First-principles data

ScAlO3 [No. 11], evaluated at temperature T = 300 K by r²SCAN => median free path (heat carriers) 90 nm, median speed (heat carriers) 4.7 km/s, median lifetime (heat carriers) 18 ps
InS [P63/mmc], at 600 K by r2SCAN+rVV10 => median free path (heat carriers) 35 nm, median speed (heat carriers) 1.9 km/s, median lifetime (heat carriers) 17 ps
Ca3Al2(SeO3)6 [No. 167], evaluated at temperature T = 600 K by r²SCAN => median free path (heat carriers) 19 nm, median speed (heat carriers) 2.9 km/s, median lifetime (heat carriers) 5.6 ps
Sr2Fe3O3Se2 [Pbam], at 300 K by r²SCAN => median free path (heat carriers) 9.0 nm, median speed (heat carriers) 2.4 km/s, median lifetime (heat carriers) 3.6 ps
SrPbGeO4 [No. 19], evaluated at temperature T = 300 K by r²SCAN => median free path (heat carriers) 36 nm, median speed (heat carriers) 2.0 km/s, median lifetime (heat carriers) 16 ps
MnGaCr4S8 [No. 216], evaluated at temperature T = 600 K by r²SCAN => median free path (heat carriers) 48 nm, median speed (heat carriers) 3.1 km/s, median lifetime (heat carriers) 11 ps
LaTi(PO4)2 [C2], at 300 K by r2SCAN+U => median free path (heat carriers) 13 nm, median speed (heat carriers) 2.9 km/s, median lifetime (heat carriers) 4.2 ps
Y2CoPdO6 [No. 14], evaluated at temperature T = 600 K by r2SCAN+U => median free path (heat carriers) 14 nm, median speed (heat carriers) 3.1 km/s, median lifetime (heat carriers) 3.7 ps
Y2CoTiO6 [P21/c], at 600 K by r2SCAN+U => median free path (heat carriers) 17 nm, median speed (heat carriers) 3.5 km/s, median lifetime (heat carriers) 3.6 ps
FeB2O4 [No. 2], evaluated at temperature T = 300 K by r2SCAN+U => median free path (heat carriers) 26 nm, median speed (heat carriers) 4.3 km/s, median lifetime (heat carriers) 5.6 ps
Sm2MoO6 [No. 15], evaluated at temperature T = 600 K by r²SCAN => median free path (heat carriers) 10 nm, median speed (heat carriers) 2.6 km/s, median lifetime (heat carriers) 3.9 ps
FeSi4P4 [No. 1], evaluated at temperature T = 600 K by r²SCAN => median free path (heat carriers) 64 nm, median speed (heat carriers) 4.6 km/s, median lifetime (heat carriers) 13 ps
GaGeS [No. 166], evaluated at temperature T = 600 K by r2SCAN+rVV10 => median free path (heat carriers) 29 nm, median speed (heat carriers) 2.3 km/s, median lifetime (heat carriers) 13 ps
PdSe2 [No. 14], evaluated at temperature T = 300 K by r2SCAN+rVV10 => median free path (heat carriers) 56 nm, median speed (heat carriers) 2.3 km/s, median lifetime (heat carriers) 23 ps
PbCl2-type BaBrCl, evaluated at temperature T = 300 K by r2SCAN+rVV10 => median free path (heat carriers) 5.3 nm, median speed (heat carriers) 1.4 km/s, median lifetime (heat carriers) 3.6 ps
ordered Mg0.5Cd0.5Te [No. 160], evaluated at temperature T = 300 K by r2SCAN+rVV10 => median free path (heat carriers) 96 nm, median speed (heat carriers) 1.7 km/s, median lifetime (heat carriers) 52 ps
TiS [No. 187], evaluated at temperature T = 600 K by r²SCAN => median free path (heat carriers) 27 nm, median speed (heat carriers) 4.2 km/s, median lifetime (heat carriers) 6.1 ps
In2SnSiP4 [No. 42], evaluated at temperature T = 600 K by r²SCAN => median free path (heat carriers) 61 nm, median speed (heat carriers) 2.4 km/s, median lifetime (heat carriers) 23 ps
Ca9Sn3N2 [No. 164], evaluated at temperature T = 300 K by r²SCAN => median free path (heat carriers) 38 nm, median speed (heat carriers) 2.6 km/s, median lifetime (heat carriers) 13 ps
cubic perovskite BaSnO3, evaluated at temperature T = 300 K by r²SCAN => median free path (heat carriers) 16 nm, median speed (heat carriers) 3.3 km/s, median lifetime (heat carriers) 6.6 ps
ordered Ga0.5Al0.5N [No. 156], evaluated at temperature T = 300 K by r²SCAN => median free path (heat carriers) 530 nm, median speed (heat carriers) 4.7 km/s, median lifetime (heat carriers) 95 ps
Sr3In(BO3)3 [No. 148], evaluated at temperature T = 600 K by r²SCAN => median free path (heat carriers) 7.2 nm, median speed (heat carriers) 2.9 km/s, median lifetime (heat carriers) 2.1 ps
Ag2Ga2TeSe3 [No. 5], evaluated at temperature T = 300 K by r2SCAN+rVV10 => median free path (heat carriers) 4.4 nm, median speed (heat carriers) 1.3 km/s, median lifetime (heat carriers) 3.8 ps
InCr(BO3)2 [No. 148], evaluated at temperature T = 300 K by r2SCAN+U => median free path (heat carriers) 100 nm, median speed (heat carriers) 4.0 km/s, median lifetime (heat carriers) 21 ps
Y7ScO12 [No. 15], evaluated at temperature T = 300 K by r²SCAN => median free path (heat carriers) 100 nm, median speed (heat carriers) 3.4 km/s, median lifetime (heat carriers) 20 ps
Ag2CdSnS4 [I-42m], at 300 K by r2SCAN+rVV10 => median free path (heat carriers) 2.9 nm, median speed (heat carriers) 1.2 km/s, median lifetime (heat carriers) 2.1 ps
SrCuCrS3 [No. 11], evaluated at temperature T = 600 K by r²SCAN => median free path (heat carriers) 17 nm, median speed (heat carriers) 2.8 km/s, median lifetime (heat carriers) 5.4 ps
Mg2V2O7 [No. 15], evaluated at temperature T = 300 K by r²SCAN => median free path (heat carriers) 9.4 nm, median speed (heat carriers) 2.7 km/s, median lifetime (heat carriers) 4.0 ps
BaNd2PdO5 [P4/mbm], at 300 K by r²SCAN => median free path (heat carriers) 10 nm, median speed (heat carriers) 2.4 km/s, median lifetime (heat carriers) 4.9 ps
GeP2Se6 [No. 146], evaluated at temperature T = 300 K by r2SCAN+rVV10 => median free path (heat carriers) 48 nm, median speed (heat carriers) 2.0 km/s, median lifetime (heat carriers) 19 ps
Sr2AgSbO6 [No. 14], evaluated at temperature T = 300 K by r²SCAN => median free path (heat carriers) 25 nm, median speed (heat carriers) 2.7 km/s, median lifetime (heat carriers) 7.6 ps
Li2Si3O7 [No. 57], evaluated at temperature T = 600 K by r²SCAN => median free path (heat carriers) 2.5 nm, median speed (heat carriers) 2.8 km/s, median lifetime (heat carriers) 0.93 ps